First-principles data

intermetallic CrAu4 in C2/m, +3% biaxial strain in the (001) plane / SevenNet-l3i5 (machine-learned potential) / highest zone-centre vibration of the computed cell: 143.8 cm⁻¹
Ba2BO3Cl in P-3m1 / HSE / highest zone-centre vibration of the computed cell: 1239 cm⁻¹
Mg5Se2STe2 in Cm / GGA-PBEsol / highest zone-centre vibration of the computed cell: 338.5 cm⁻¹ / energy of mixing from Mg5Se3Te2 and Mg5S3Te2 in the Imm2 structure: 1.461 meV/atom / hole mass (harmonic mean over directions): 0.597 m_e
MgZn4Se2STe2 in Cm / HSE / highest zone-centre vibration of the computed cell: 332.9 cm⁻¹ / energy of mixing from MgZn4Se3Te2 and MgZn4S3Te2 in the Cm structure: 2.161 meV/atom
Ga2PSb in I-42d / GGA-PBEsol / highest zone-centre vibration of the computed cell: 353.1 cm⁻¹
Co2Ir2Sb4TeSe3 in P1 / r²SCAN / highest zone-centre vibration of the computed cell: 276.1 cm⁻¹ / energy of mixing from Ir4Sb4TeSe3 and Co4Sb4TeSe3 in the R3 structure: 3.466 meV/atom
zirconium vanadium bromide (ZrVBr6) in P-31m, at 3 GPa / SevenNet-l3i5+D3(BJ) (machine-learned potential) / highest zone-centre vibration of the computed cell: 291.9 cm⁻¹
Pb2ZnO2Cl2 in C2/m / r2SCAN+rVV10 / highest zone-centre vibration of the computed cell: 577.3 cm⁻¹
PbSn3TeSe3 in Amm2 / SG4 (remark: doubtful: the cells may differ in a second way, such as a distortion that only some of them made, so their differences needn't come from the stated change) / highest zone-centre vibration of the computed cell: 138.0 cm⁻¹ / energy of mixing from PbSn3Te4 and PbSn3Se4 in the Cmmm structure: 14.84 meV/atom
Tl2SBr6 in Fm-3m / HSE / highest zone-centre vibration of the computed cell: 299.9 cm⁻¹
Zn2Cd2SSeTe2 in Fmm2 / LDA / highest zone-centre vibration of the computed cell: 281.7 cm⁻¹
CsKNaLuF6 in I-4 / GGA-PBEsol / highest zone-centre vibration of the computed cell: 481.2 cm⁻¹